Calculated properties

Ti2FeRh [#123] | DFT-r2SCAN | μ_0M_s: 0.13 T | spin polarization ratio at the Fermi level: 18 %
CdH2P2O7 [#15] | DFT-r2SCAN | elastic tensor component C46: 7.4 GPa
Ti3Sn2O10 [#35] | G0W0 with the Bethe-Salpeter equation (from r2SCAN) | calculated Eg^opt (G0W0+BSE): 3.24 eV | lowest direct exciton energy (G0W0+BSE): 3.24 eV | calculated excitonic binding energy entering the optical bandgap: 0.35 eV
Gd3YV4O16 [#21] | DFT-r2SCAN | depth of the other spin channel's band edge below the valence band maximum: 0.00 eV | opposite-spin conduction band edge above the CBM: 0.03 eV
BaMg2Sn2O7 [#139] | DFT-r2SCAN | static k value: 14.6
cubic GeTe (111)/rhombohedral Sb2Te3 (0001) interface | r2SCAN+rVV10 | work per unit area to separate the interface into two free surfaces: 0.48 J/m^2 | minimum interfacial distance: 3.14 Å
NbW4Mo [C2/m] | DFT-r2SCAN | average Bader volume of Nb: 13.4 Å3 | average Bader volume of W: 17.0 Å3 | average Bader volume of Mo: 15.4 Å3
ErSb [Pm-3m] | r2SCAN+rVV10 | average net Bader charge per Er atom: 1.52 e | average net Bader charge per Sb atom: -1.52 e
Zr3IrC [#63] | DFT-r2SCAN | lightness in the CIE L*a*b* color space: 77 | CIE 1976 a* coordinate: -1 | CIELAB b* (+ yellow, − blue): 6 | chroma in the CIE L*a*b* colour space: 6
amorphous La oxynitride with 13% N | r2SCAN+rVV10 (remark: a learned potential made the glass; this method failed its lab check; its conductivities tend to be low) | κAF at 600 K: 0.765 W/(m·K)
tantalum trisulfide [#12], (20-1) surface, top layer S, then S and Ta | r2SCAN+rVV10 | shift of the outer S atoms toward the vacuum, relative to the slab midplane: 0.04 Å
lanthanum oxyselenide [#164] | r2SCAN+rVV10 | formation energy: -3.43 eV per atom